Computed values

formula; symmetry; theory; phonon contribution to the entropy (T = 50 K) [J/(mol K)]; phonon contribution to the entropy (T = 100 K) [J/(mol K)]; phonon contribution to the entropy (T = 200 K) [J/(mol K)]; phonon contribution to the entropy (T = 298 K) [J/(mol K)]; phonon contribution to the entropy (T = 600 K) [J/(mol K)]; phonon contribution to the entropy (T = 1000 K) [J/(mol K)]; measured
HgZn2Se3; Cc; r2SCAN+rVV10; 45.6; 103.2; 188.4; 244.2; 346.2; 421.8; -
trigonal CsK2Yb(PO4)2; P-3m1, #164; r²SCAN; 41; 119; 246; 342; 542; 707; -
tetragonal CoGa2S4; I-42m, #121; r²SCAN; 16.8; 56.7; 133.0; 191.1; 305.9; 393.4; -
cordylite-(Ce) NaBaCe2(CO3)4F; -; r2SCAN+U; 40; 136; 307; 435; 710; 947; -
orthorhombic TbWB4; Pbam, #55; r²SCAN; 4.2; 20.4; 56.4; 90.0; 172.2; 243.0; -
monoclinic Cu2MnSnTe3S; Cm, #8; r2SCAN+rVV10; 54.4; 132.0; 245.6; 320.0; 456.0; 556.8; -
orthorhombic Ba4TeS3; Cmmm, #65; r2SCAN+rVV10; 53.6; 140.8; 261.6; 337.6; 475.2; 576.0; -
triclinic Sr3Ga3N5; P-1, #2; r²SCAN; 21; 74; 177; 258; 429; 564; -
triclinic Pd2CrO6; P-1, #2; r2SCAN+rVV10; 9.9; 31.5; 88.2; 144.0; 275.4; 383.4; -
orthorhombic SrB4S7; Pmn21, #31; r²SCAN; 16; 55; 145; 224; 400; 544; -
cubic In4AsP3; P-43m, #215; r2SCAN+rVV10; 39.2; 99.2; 196.8; 267.2; 400.0; 500.0; -
tetragonal LaY(AsO4)2; I-4, #82; r²SCAN; 12; 54; 148; 227; 402; 546; -
trigonal SrCrTeO6; P-31c, #163; r²SCAN; 13.5; 45.0; 110.7; 169.2; 300.6; 409.5; -
tetragonal FeTaMoO6; P42nm, #102; r2SCAN+U; 11.7; 42.3; 112.5; 174.6; 308.7; 417.6; -
MnP-type PdSi; Pnma; r²SCAN; 4.4; 16.8; 40.4; 57.6; 90.8; 115.8; -
tetragonal Li2CaGeO4; I-42m, #121; r²SCAN; 5.6; 26.4; 81.6; 133.6; 250.4; 346.4; -
monoclinic BaW2O6; C2/m, #12; r2SCAN+U; 27.0; 70.2; 145.8; 207.9; 342.0; 451.8; -
triclinic Na2S2O7; P-1, #2; r²SCAN; 22; 69; 154; 220; 368; 495; standard entropy = 202.1 J/(mol K) (298 K)
perovskite NdRhO3; -; r²SCAN; 6.5; 25.5; 67.0; 102.5; 179.0; 240.0; -
post-perovskite CaRuO3; -; r²SCAN; 2.5; 15.5; 52.5; 87.0; 162.5; 223.5; -
trigonal Mg3BiSb; P3m1, #156; r2SCAN+rVV10; 32.0; 78.5; 148.0; 194.5; 279.0; 342.5; -
monoclinic Fe2TiO4; C2/c, #15; r2SCAN+U; 7.7; 32.2; 88.2; 137.9; 244.3; 329.7; Fe2TiO4 (titanomagnetite, Fd-3m): standard entropy = 168.9 J/(mol K) (298 K)
trigonal Cs2IrF6; P-3m1, #164; r²SCAN; 55.8; 126.0; 233.1; 307.8; 454.5; 566.1; -
monoclinic BiScO3; P21/c, #14; r²SCAN; 12.5; 34.5; 78.5; 115.5; 193.0; 254.5; -